First-principles data

According to r2SCAN+U, CsCoRhF6 (Imma) has an E above hull of 0.0 meV per atom and a density of 4.75 g/cc.
At the DFT (r2SCAN) level, Y<sub>2</sub>Pt<sub>2</sub>Si<sub>3</sub> (Cmcm) shows an absorptive part of the interband relative permittivity at 0.5 eV of 40, an absorptive part of the interband relative permittivity at 0.75 eV of 21, an absorptive part of the interband relative permittivity at 1 eV of 19, an absorptive part of the interband relative permittivity at 1.25 eV of 21, an absorptive part of the interband relative permittivity at 1.5 eV of 19 and an absorptive part of the interband relative permittivity at 2 eV of 19.